Within HSE06, Si2O3 (R-3c) is found to have an atomic volume of 16 Å³/atom.
Within r²SCAN, orthorhombic NiHfSi3 (Cmmm, orthorhombic) is found to have an atomic volume of 15 Å³/atom.
Within PBE+D3(BJ), a 2D form of Td-WTe2 (number of layers: 1) is found to have a cleavage energy Ecl of 0.6 J/m2.
Within r²SCAN, for the best-conducting or the mean polarisation, orthorhombic Y2TeSe3 (Imm2, orthorhombic) (wavelength: 633, thickness: 10) is found to have a lowest plasmon energy (best-conducting or mean polarization) of 2.45 eV.
rhombohedral CdIBr (R3m, rhombohedral) was studied in HSE06, where its calculated energy band gap equals 3.2 eV.
half-Heusler BiPtLa was studied in r²SCAN, where its total magnetic moment per atom equals 0.0 μB/atom.
Within r²SCAN, orthorhombic NiVB3 (Cmcm, orthorhombic) (remark: the magnetic order is undecided) is found to have a total magnetic moment per atom of 0.0 μB/atom.
Within r²SCAN+rVV10, AgCuI2 (P-4m2) is found to have a formation energy from the elements of -0.2 eV/atom.
trigonal Au2Pt4Mg3Y3 (P-3m1, trigonal) was studied in r²SCAN, where its solar-weighted absorptance of a planar surface equals 24 %, its plasmonic quality factor −ε1/ε2 at 633 nm equals 1.43, its reflectivity R(λ = 633 nm) equals 73 %, its visible light transmittance of a film 10 nm thick equals 49 %, its difference in reflectivity between polarization directions at a wavelength of 633 nm equals 0 points and its second-highest principal plasma energy divided by the highest equals 1.
bct Sn (I4/mmm) was studied in PBEsol, where its in-plane ρ0 × λ (⊥ c) equals 5.683 10⁻¹⁶ Ω m² and its (ρλ)_c equals 6.581 10⁻¹⁶ Ω m².
As measured, TeO2 (paratellurite, P41212) has a refractive index of 2.41 (single crystal). As measured, TeO2 (tellurite, Pbca) has a size of the birefringence of 0.35 (single crystal, at 671 nm). orthorhombic TeO2 (P2_12_12_1, orthorhombic) was studied in r²SCAN, of the electrons alone, at long wavelengths, where its linear birefringence equals 0.114 and its index of refraction equals 2.168.
Within LDA, a 2D form of Al2CuS4 is found to have a D(E) averaged from about 0.2 eV below to about 0.2 eV above EF of 0.361 states/eV per atom.
Within drift-diffusion with HSE06 capture coefficients and radiative matrix elements, beryllium in Ga23In13N36 of thickness 4 nm is found to have a decimal logarithm of the internal quantum efficiency at 10 amperes per square centimetre of -0.309 %.
Within r²SCAN, monoclinic FeCuBaS3 (C2/m, monoclinic) is found to have a total magnetic moment per atom of 0.0 μB/atom.
Within r²SCAN, ZrNF (R-3m) is found to have an ε_inf of 5.46.
Experiment gives AuKF4 (I4/mcm) a density of 5.07 g/cm³ (KBrF4 type, powder, X-ray density). tetragonal AuKF4 (I4/mcm, tetragonal) was studied in r²SCAN, where its density equals 5.07 g/cm^3 and its E_coh equals 3.26 eV/atom.